Simulation summary

## HfTa5W6 (Immm)
DFT (PBEsol) results
unit cell volume (Z = 2): 401.2 Å³

## Bi2S2Se (Pnma)
r2SCAN+rVV10 results
unit cell volume (Z = 4): 533.2 Å³
volume per atom: 26.66 Å³

## CaS2Sr (P4/mmm)
r2SCAN meta-GGA results
unit cell volume: 101.9 Å³
number of formula units Z: 1

## Li3SbS4 (I-42m)
r2SCAN meta-GGA results
unit cell volume: 348.7 Å³
number of atoms in the cell: 16
volume per atom: 21.80 Å³

## ReAl (P4/nmm)
r2SCAN meta-GGA results
unit cell volume: 56.44 Å³
number of formula units Z: 2

## TiGeO4 (Cmmm)
PET-OMat-S (machine-learned potential) results
unit cell volume: 123.2 Å³
number of formula units Z: 2
volume per atom: 10.26 Å³

## CuGe2Mg4Pd (P-6m2)
r2SCAN meta-GGA results
unit cell volume: 141.4 Å³
number of formula units Z: 1

## InLiO (P4/mmm)
DFT-LDA results
unit cell volume: 38.43 Å³
number of formula units Z: 1

## scheelite-type BaMoO4 (I4_1/a)
r2SCAN, at 300 K with vibrations results
unit cell volume: 407.5 Å³
number of formula units Z: 4

## B2C8N8Zn (P-3m1)
r2SCAN+rVV10 results
unit cell volume (19 atoms): 283.5 Å³
volume per atom: 14.92 Å³

## CaRhZn2 (R3m)
PET-MAD-S 1.6 (machine-learned potential) results
unit cell volume (hexagonal axes): 242.0 Å³
number of atoms in the cell: 12

## FeMo3 (Fm-3m)
DFT (PBEsol) results
unit cell volume: 228.1 Å³
number of atoms in the cell: 16

## BaRhSbSn2 (I4mm)
r2SCAN meta-GGA results
unit cell volume (10 atoms): 267.8 Å³

## Mg2LaNbO6 (I4/m)
DFT (PBEsol) results
unit cell volume (20 atoms): 273.8 Å³

## Mo2RhPt (P4mm)
DFT (PBEsol) results
unit cell volume (4 atoms): 59.08 Å³

## HfSe2Te2Ti (P2/m)
r2SCAN+D3(BJ) results
unit cell volume: 159.1 Å³
number of formula units Z: 1

## Au2Hg2Pt4Zr (Imm2)
MACE-MPA-0 (machine-learned potential) results
unit cell volume: 317.8 Å³
number of formula units Z: 2

## Bi2Ge3O9 (P6_3/m)
PET-OMat-S+D3(BJ) (machine-learned potential) results
unit cell volume (Z = 2): 422.2 Å³

## Dy2Pt2Ni3Sn3 (Ibam)
DFT (PBE) results
unit cell volume: 778.0 Å³
number of atoms in the cell: 40

## Tl (Fm-3m)
r2SCAN meta-GGA results
unit cell volume (4 atoms): 119.2 Å³
volume per atom: 29.80 Å³

## In5MgO8 (F-43m)
MACE-MPA-0 (machine-learned potential) results
unit cell volume: 775.8 Å³
number of formula units Z: 4

## NaZnCrO4 (I-4)
r2SCAN+U results
unit cell volume (Z = 2): 211.4 Å³
volume per atom: 15.10 Å³

## ScCuZnAl (F-43m)
mBEEF results
unit cell volume (16 atoms): 246.3 Å³
volume per atom: 15.39 Å³

## Fe5Co6Ga (Immm)
SevenNet-l3i5 (machine-learned potential) results
unit cell volume: 274.4 Å³
number of formula units Z: 2

## BaLuHO2 (P4/mmm)
r2SCAN meta-GGA results
unit cell volume: 77.25 Å³
number of formula units Z: 1

## TaNbC2 (P-6)
PET-OMat-S (machine-learned potential) results
unit cell volume: 148.0 Å³
number of atoms in the cell: 12

## CuMgO7P2 (C2)
r2SCAN+U results
unit cell volume: 235.2 Å³
number of formula units Z: 2
volume per atom: 10.69 Å³

## PS4Tl3 (I-43m)
r2SCAN+rVV10 results
unit cell volume (16 atoms): 428.6 Å³

## O6ThTiZr (Cm)
SevenNet-0 (machine-learned potential) results
unit cell volume: 255.0 Å³
number of formula units Z: 2

## RuSb2U (P4/nmm)
DFT (PBEsol) results
unit cell volume: 168.1 Å³
number of formula units Z: 2

## CsRbPdSe2 (C2/m)
DFT (PBEsol) results
unit cell volume (Z = 4): 599.7 Å³

## CuO3V (R3c)
r2SCAN meta-GGA results
unit cell volume (hexagonal axes): 297.0 Å³
number of atoms in the cell: 30
volume per atom: 9.900 Å³